First-principles data

| compound | space group | method | magnetocrystalline anisotropy field μ₀H_A [T] | dimensionless magnetic hardness (κ) | upper limit of the energy product [kJ/m³] | spin magnetisation [T] |
|---|---|---|---|---|---|---|
| Pd3Ni | I4/mmm | r2SCAN with spin–orbit coupling | 3.4 | 2.06 | 32 | 0.40 |
| Pd7Mn | Cmmm | r2SCAN with spin–orbit coupling | 0.84 | 0.80 | 83 | 0.65 |